Calculated properties

According to r²SCAN, with independent particles, ErIG (Fe5Er3O12) (gap: own, wavelength: 193, period: 100, width: 30, height: 150) has a film refractive index at 193 nm of 1.77 and an optical constant k of the film at 193 nm of 0.97.